First-principles data

Within LAK, ordered GaAs0.2Sb0.8 in Cm, #8 is found to have a cell volume of 585.2 Å³ and a number of atoms in the cell of 20.
Within HSEsol, stannite CdCu2SiTe4 is found to have a unit-cell volume of 436.0 Å³, a number of atoms in the cell of 16 and a volume per atom of 27.25 Å³.
Cl6LiNpTl2 in P21/c, #14 was studied in r2SCAN+U, where its volume of the unit cell (20 atoms) equals 564.4 Å³.
CsAgSiC in Ama2 was studied in PBEsol, where its conventional cell volume equals 566.3 Å³ and its number of formula units Z equals 4.
B4InP4Sb in I-4, #82 was studied in AM05, where its conventional cell volume equals 301.7 Å³ and its number of atoms in the cell equals 20.
Within r²SCAN, KInSn2 in I-42d is found to have a unit cell volume (32 atoms) of 1038 Å³.
GeHfTa in P4/nmm, #129 was studied in mBEEF, where its cell volume V (6 atoms) equals 105.9 Å³.
Zr2Ni2In in P4/mbm was studied in PBE, where its volume of the conventional unit cell (Z = 2) equals 174.3 Å³.